Calculated properties

| Compound | Symmetry | System | Theory | Remark | Result |
|---|---|---|---|---|---|
| titanium dioxide (100) (P42/mnm)/cubic aluminum antimonide (110) | - | - | r²SCAN+rVV10 with HSE06 band edges | - | barrier height for holes going from TiO2 to AlSb -3.01 eV; barrier height for electrons going from AlSb to TiO2 -1.19 eV |
| Cr5Se6S2 | P-3m1, No. 164 | - | r2SCAN meta-GGA | - | bulk modulus B_0 57 GPa |
| Sc2Pt2Zn15 intermetallic | R-3m, No. 166 | - | r2SCAN meta-GGA | - | scandium 3d occupation number per atom 2.2; E_F-referenced center of mass of the occupied Sc 3d partial DOS -1.77 eV; platinum 5d occupation number per atom 9.3; E_F-referenced center of mass of the occupied Pt 5d partial DOS -3.42 eV; zinc 3d occupation number per atom 10; E_F-referenced center of mass of the occupied Zn 3d partial DOS -7.79 eV |
| LiHfNiAl intermetallic | F-43m, No. 216 | (111) face, non-spin-polarized | r2SCAN meta-GGA | may be polar | γ_surf 1.82 J m⁻² |
| CaAuInO4 | C2/c | - | r2SCAN meta-GGA | - | atomic volume 15.2 Å³ per atom |
| manganese germanide (Mn12Ge5) | R32, No. 155 | - | r2SCAN meta-GGA | metallic, and in good metals electrons carry most of the heat | ratio of bulk modulus to shear modulus 1.76; speed of longitudinal sound waves 4.31 km/s; sound velocity v_T (shear mode) 2.45 km/s; Debye sound velocity v_D 2.73 km/s; characteristic Debye temperature Θ 331 K; κ_ph,min 0.85 W/m-K |
| VRhPdZn | P4mm | - | r2SCAN meta-GGA | - | mean Bader charge on vanadium atoms 1.15 e; mean Bader charge on rhodium atoms -0.83 e; mean Bader charge on palladium atoms -0.70 e; mean Bader charge on zinc atoms 0.39 e |
| lanthanum tungsten oxide (La2W2O9) | P-1, No. 2 | W_i center | HSE06 hybrid DFT | - | trap level E_t − E_v (0/+) 3.71 eV; trap depth E_c − E_t (0/+) 0.78 eV |